Simulation summary

C6H9BrINO in P21/c by r2SCAN+rVV10 → NN H–O separation 0.98 angstrom, NN H–N separation 1.04 angstrom, NN C–H separation 1.08 angstrom, C–C nearest-neighbor distance 1.39 angstrom, NN C–I separation 2.11 angstrom, NN H–Br separation 2.27 angstrom
tetragonal RbGdF4 in P4/mmm, no. 123 by r2SCAN → hole effective mass in the ab plane 1.9 m₀